According to r²SCAN+rVV10, CrTeI [Pmmn] has a 3d-projected electron count per Cr site in the occupied bands of 4.8, an occupied Cr 3d band center relative to the Fermi level of -2.22 eV, a 5s-projected electron count per Te site in the occupied bands of 1.8, an occupied Te 5s band center relative to the Fermi level of -11.15 eV, a 5p-projected electron count per Te site in the occupied bands of 4.4 and an occupied Te 5p band center relative to the Fermi level of -2.75 eV.

At the DFT (r2SCAN) level, InBF₄ [Pmn2₁] shows a 5s-projected electron count per In site in the occupied bands of 1.9, a barycentre of the filled part of the In 5s band referenced to the valence band edge E_v of -0.62 eV, a 5p-projected electron count per In site in the occupied bands of 0.4, a barycentre of the filled part of the In 5p band referenced to the valence band edge E_v of -4.25 eV, a 2p-projected electron count per B site in the occupied bands of 0.8 and a barycentre of the filled part of the B 2p band referenced to the valence band edge E_v of -6.77 eV.

According to r²SCAN+rVV10, KHg₂RuCl₈ [P1̄] has a 3p-projected electron count per Cl site in the occupied bands of 5.5 and a barycentre of the filled part of the Cl 3p band referenced to the valence band edge E_v of -2.92 eV.

According to DFT (r2SCAN), Ag₈Zn [I4/mmm] has a 4d-projected electron count per Ag site in the occupied bands of 9.9, an occupied Ag 4d band center relative to the Fermi level of -4.84 eV, a 3d-projected electron count per Zn site in the occupied bands of 10 and an occupied Zn 3d band center relative to the Fermi level of -7.72 eV.

At the DFT (r2SCAN) level, CeSi₃N₅ [P2₁2₁2₁] shows a 5d-projected electron count per Ce site in the occupied bands of 1.2, a barycentre of the filled part of the Ce 5d band referenced to the valence band edge E_v of -4.05 eV, a 4f-projected electron count per Ce site in the occupied bands of 1.2, a barycentre of the filled part of the Ce 4f band referenced to the valence band edge E_v of -0.30 eV, a 3p-projected electron count per Si site in the occupied bands of 1.1 and a barycentre of the filled part of the Si 3p band referenced to the valence band edge E_v of -6.60 eV.

According to r²SCAN+U, CsIn₂NpI₆ [R3] has a 5p-projected electron count per Cs site in the occupied bands of 6.0, a barycentre of the filled part of the Cs 5p band referenced to the valence band edge E_v of -8.55 eV, a 5s-projected electron count per In site in the occupied bands of 1.9, a barycentre of the filled part of the In 5s band referenced to the valence band edge E_v of -3.01 eV, a 5p-projected electron count per In site in the occupied bands of 0.9 and a 6d-projected electron count per Np site in the occupied bands of 1.8.

According to DFT (r2SCAN), TaCoAu₂ [P4mm] has a 5d-projected electron count per Ta site in the occupied bands of 4.1, an occupied Ta 5d band center relative to the Fermi level of -2.97 eV, a 3d-projected electron count per Co site in the occupied bands of 7.7, an occupied Co 3d band center relative to the Fermi level of -2.81 eV, a 5d-projected electron count per Au site in the occupied bands of 9.6 and an occupied Au 5d band center relative to the Fermi level of -5.13 eV.

According to DFT (r2SCAN), Pd₅AuIn₂ [Pbam] has a 5p-projected electron count per In site in the occupied bands of 1.9 and an occupied In 5p band center relative to the Fermi level of -3.77 eV.

According to r²SCAN+rVV10, C13H14ClNO7S [P-1] has a 2p-projected electron count per N site in the occupied bands of 3.9, a barycentre of the filled part of the N 2p band referenced to the valence band edge E_v of -3.32 eV, a 3p-projected electron count per S site in the occupied bands of 1.6, a barycentre of the filled part of the S 3p band referenced to the valence band edge E_v of -6.89 eV, a 3p-projected electron count per Cl site in the occupied bands of 5.1 and a barycentre of the filled part of the Cl 3p band referenced to the valence band edge E_v of -2.60 eV.

At the r²SCAN+rVV10 level, KBi(C₂O₄)₂·5H₂O [Fdd2] shows a 3p-projected electron count per K site in the occupied bands of 6.0, a barycentre of the filled part of the K 3p band referenced to the valence band edge E_v of -11.20 eV, a 6s-projected electron count per Bi site in the occupied bands of 1.9, a barycentre of the filled part of the Bi 6s band referenced to the valence band edge E_v of -8.07 eV, a 6p-projected electron count per Bi site in the occupied bands of 1.2 and a barycentre of the filled part of the Bi 6p band referenced to the valence band edge E_v of -5.37 eV.

At the DFT (r2SCAN) level, Mg4PdAg2In [R-3m] shows a 5p-projected electron count per In site in the occupied bands of 3.5 and an occupied In 5p band center relative to the Fermi level of -2.76 eV.

According to r²SCAN+rVV10, Ba₂Ag₂Se₃ [C2/m] has a 4d-projected electron count per Ag site in the occupied bands of 9.9, a barycentre of the filled part of the Ag 4d band referenced to the valence band edge E_v of -3.56 eV, a 5p-projected electron count per Ba site in the occupied bands of 6.0, a barycentre of the filled part of the Ba 5p band referenced to the valence band edge E_v of -12.77 eV, a 4p-projected electron count per Se site in the occupied bands of 5.2 and a barycentre of the filled part of the Se 4p band referenced to the valence band edge E_v of -2.04 eV.